Calculated properties

Crystal	Functional	Remark	Film material's bulk static relative permittivity normal to the interface	Optical dielectric constant of the film's bulk crystal along the film normal
magnesium fluoride (100) (P4₂/mnm)/titanium carbide (100) (Fm3̄m) interface	r2SCAN+rVV10	this method missed its lab check	5.29	1.96
magnesium oxide (100) (Fm3̄m)/titanium (101̄0) (P6₃/mmc) interface	r2SCAN+rVV10	this method missed its lab check	9.38	3.01
alumina (100) (C2/m)/single-layer tungsten diselenide interface	r2SCAN+rVV10	this method missed its lab check	8.03	3.01
P63mc AlN(10-10) on Fm-3m TiC(100)	r2SCAN+rVV10	this method missed its lab check	7.74	4.19